First-principles data

orthorhombic Tl2MoSe4 in Pnma, no. 62 by r²SCAN+rVV10 => net magnetic moment 0.00 μB/formula unit
tetragonal Pd5Ni in P4/mmm, no. 123 by HSE06 hybrid DFT => net magnetic moment 3.22 μB/formula unit
hexagonal HfTa2B6 in P6/mmm, no. 191 by GGA-PBE => net magnetic moment 0.00 μB/formula unit
monoclinic Fe7GaTe8 in C2, no. 5 by r2SCAN meta-GGA => net magnetic moment 0.00 μB/formula unit
BeP2O6 in Fdd2 by r²SCAN+rVV10 => net magnetic moment 0.00 μB/formula unit
tetragonal RaBaReO4 in I4mm, no. 107 by r2SCAN meta-GGA => net magnetic moment 0.00 μB/formula unit
trigonal CsTa6C3Se6 in P-31m, no. 162 by r2SCAN meta-GGA => net magnetic moment 0.00 μB/formula unit
rhombohedral Bi2GeTe4 in R-3m, no. 166 by rev-vdW-DF2 => net magnetic moment 0.00 μB/formula unit
orthorhombic NiFe4S4 in Cmcm, no. 63 by r²SCAN+rVV10 => net magnetic moment 3.28 μB/formula unit
cubic ZrVF6 in Fm-3m, no. 225 by GGA-PBEsol => net magnetic moment 0.00 μB/formula unit
orthorhombic Sr5TaN5 in Pbcm, no. 57 by r2SCAN meta-GGA => net magnetic moment 0.00 μB/formula unit
monoclinic PdCuBr6 in C2/m, no. 12 by r²SCAN+D3(BJ) (remark: other calculations of this phase find no net moment) => net magnetic moment 1.00 μB/formula unit
hexagonal GeNbS2 in P63/mmc, no. 194 by GGA-PBE => net magnetic moment 0.00 μB/formula unit
tetragonal ThFePN in P4/nmm, no. 129 by r2SCAN meta-GGA => net magnetic moment 0.00 μB/formula unit
VMnIrAu in Pmmm by GGA-PBEsol (remark: doubtful; another spin order may be lower) => net magnetic moment 1.71 μB/formula unit
hexagonal Fe6GaBi in P-6m2, no. 187 by r²SCAN+rVV10 (remark: another spin order may be lower) => net magnetic moment 15.93 μB/formula unit
Ag2CdMnCl6 in R3 by TPSS (remark: another spin order may be lower) => net magnetic moment 5.0 μB/formula unit
tetragonal Ca3MnO4 in P4/mmm, no. 123 by r²SCAN+rVV10 (remark: not the ground state) => net magnetic moment 5.00 μB/formula unit
monoclinic Y2ZnO4 in C2/m, no. 12 by r2SCAN meta-GGA => net magnetic moment 0.00 μB/formula unit
tetragonal Mg4CoCu3 in P4/mmm, no. 123 by DFT-LDA (remark: another spin order may be lower) => net magnetic moment 0.79 μB/formula unit
MgZr2Ru in P4/mmm by GGA-PBEsol => net magnetic moment 0.00 μB/formula unit
cubic Mn3AlC in Pm-3m, no. 221 by GGA-PBE (remark: other calculations of this phase find no net moment) => net magnetic moment 3.71 μB/formula unit
cubic Cr3SnC in Pm-3m, no. 221 by r2SCAN meta-GGA => net magnetic moment 0.00 μB/formula unit
monoclinic VP4 (vanadium tetraphosphide) in C2/c, no. 15 by r2SCAN meta-GGA => net magnetic moment 0.5 μB/formula unit
trigonal Rh4NiCu in P3m1, no. 156 by SCAN (remark: doubtful: the cell isn't fully relaxed; another spin order may be lower) => net magnetic moment 1.92 μB/formula unit
tetragonal Na2UO4 (sodium monouranate) in P4/mmm, no. 123 by r²SCAN+rVV10 => net magnetic moment 0.00 μB/formula unit
orthorhombic CaGe2O5 by HSE06 hybrid DFT => net magnetic moment 0.00 μB/formula unit
SrTcO3 in Pnma by r2SCAN meta-GGA => net magnetic moment 0.00 μB/formula unit
rhombohedral TlAlO2 in R32, no. 155 by r2SCAN meta-GGA => net magnetic moment 0.00 μB/formula unit
Zr2Nb3C4O in R-3m by GGA-PBEsol => net magnetic moment 0.00 μB/formula unit
rhombohedral CdTeI6 in R-3, no. 148 by r²SCAN+rVV10 => net magnetic moment 0.00 μB/formula unit
monoclinic Cs2BeTi3O8 in P21, no. 4 by r2SCAN meta-GGA => net magnetic moment 0.00 μB/formula unit